Simulation summary

Sr5Sn2Ge (Fmmm); r2SCAN; cell volume: 2323 Å³; number of formula units Z: 8